Simulation summary

hybrid DFT (HSE06) run on Tl2SeCl4Br2 (I4/mmm), -1.5% biaxial strain in the (001) plane finished: strain along the (001) plane normal = 1.410 %
hybrid DFT (HSE06) run on Ba3CaAg4Se2Te2F4 (I4mm, #107), (001)-plane biaxial strain: +0.8% finished: strain along the (001) plane normal = -1.066 %